trigonal CaZn2As2(0001) deposited on rhombohedral Al2O3(0001); r2SCAN+rVV10 with HSE06 band edges; valence offset (film less substrate) 3.34 eV; conduction offset (film less substrate) -3.64 eV
AlAu2Sc (P6_3/mmc, no. 194); DFT-r2SCAN; interband ε2 (3 eV) 14; interband ε2 (5 eV) 9.4
Rb4CdV5O15Cl (P4); DFT-r2SCAN; elastic constant (C11) 106 GPa; elastic constant (C12) 49.8 GPa; elastic constant (C13) 25.0 GPa; elastic constant (C33) 29.5 GPa; elastic constant (C44) 16.0 GPa; elastic constant (C66) 29.5 GPa
BaS3 (P-42_1m, no. 113), (100) slab, S termination above BaS, from the bulk band edges; r2SCAN+rVV10; surface ionization energy 5.51 eV
PbSi53 (F-43m, no. 216); r2SCANh; density 2.56 g/cm³; energy above competing phases 26 meV/atom
Mn3O2F4 (C2, no. 5); r2SCAN+U; energy above hull 39 meV/atom; density 4.35 g/cm³
HfLaSb (I4/mmm, no. 139); r2SCAN+rVV10; states at Fermi level with spin-orbit coupling 0.75 per eV per atom
TcTa4 (R-3m, no. 166); DFT-r2SCAN; energy of formation -0.23 eV per atom
Sn2Fe (Fm-3m, no. 225); DFT-r2SCAN; states at the Fermi level 0.50 per eV per atom
L21 AlIr2Mn; DFT-PBEsol; lowest optical phonon at the zone centre (negative if imaginary) 152.8 cm⁻¹
ordered MnCo2In1.5Ga1.5 (I4/mmm, no. 139); DFT-HSE06; density of states within about 0.4 eV of the Fermi level 0.373 states/eV per atom; spin polarisation near the Fermi level -29.28 %; largest spin moment on one atom 4.410 μB
ordered Cs0.5Rb0.5K2Bi (P-6m2, no. 187); r2SCAN+rVV10 shifted to the HSE06 gap; calculated onset above band gap 0.26 eV; onset of direct absorption at 10 per μm 1.56 eV; direct absorption at 589 nm 29 per μm; efficiency of an ideal solar cell 0.5 μm thick by direct absorption 1.6 %
hexagonal Nb4AlC3(0001) on a cubic BN(110) substrate; r2SCAN+rVV10 (remark: this method failed a lab check: work of separation); work of separation 2.72 J/m²
C7H13N3O3 (P21); r2SCAN+rVV10; energy above hull 102 meV/atom; cohesive energy 4.54 eV/atom; density 1.43 g/cm³
MgSrBaS3 (Pnma, no. 62); r2SCAN+rVV10; bulk modulus 50 GPa
SnZnP4O12 (C2/c, no. 15); DFT-r2SCAN; hole mass (at 7° from c) 5.4 m_e; hole mass (along b) 11 m_e; hole mass (at 7° from the normal to the bc plane) 24 m_e